DFT results

LuSbO4 [P21/c] by MACE-MPA-0 (machine-learned potential) → volume of the conventional unit cell (Z = 2) 155.1 Å³
In₂TeSe [#160] by PBE+D3 → volume of the conventional unit cell (hexagonal axes) 401.9 Å³, number of formula units Z 3, volume per atom 33.49 Å³
V₆BiSb [#187] by PET-MAD-S 1.6 (machine-learned potential) → volume of the conventional unit cell 127.3 Å³, number of atoms in the cell 8
ordered Sc₂S₀.₅Te₂.₅ [#12] by HSE06 hybrid DFT → volume of the conventional unit cell (20 atoms) 561.9 Å³, volume per atom 28.09 Å³
MgLa3S [Pmmm] by optB86b-vdW → volume of the conventional unit cell (5 atoms) 160.3 Å³
PdSe2 [Pa-3] by SevenNet-0 (machine-learned potential) → volume of the conventional unit cell (Z = 4) 243.2 Å³, volume per atom 20.27 Å³
Li2PuGe2 [I4/mmm] by r2SCAN meta-GGA → volume of the conventional unit cell 192.1 Å³, number of atoms in the cell 10
Hf₂TiAgN [#123] by r2SCAN meta-GGA → volume of the conventional unit cell (Z = 1) 80.55 Å³
Sn2CSi5 [Cm] by GGA-PBEsol → volume of the conventional unit cell (Z = 2) 316.6 Å³
C₁₀H₁₂As₂O₄ [#2] by rVV10 → volume of the conventional unit cell 300.1 Å³, number of formula units Z 1
Au₂InSn [#160] by r²SCAN+D3(BJ)-ATM → volume of the conventional unit cell (hexagonal axes) 273.4 Å³, number of formula units Z 3
Ba₂Bi₂S₇ [#74] by GGA-PBEsol → volume of the conventional unit cell 1228 Å³, number of formula units Z 4
MgZnGeSb₂ [#187] by r2SCAN meta-GGA → volume of the conventional unit cell 264.3 Å³, number of formula units Z 2
La₆Au₂In [#71] by r2SCAN meta-GGA → volume of the conventional unit cell 1183 Å³, number of formula units Z 4
In₂PSb [#160] by DFT-LDA → volume of the conventional unit cell (hexagonal axes) 700.0 Å³, number of formula units Z 6, volume per atom 29.17 Å³
SrYRu₂Ge₂ [#99] by r2SCAN meta-GGA → volume of the conventional unit cell (6 atoms) 130.8 Å³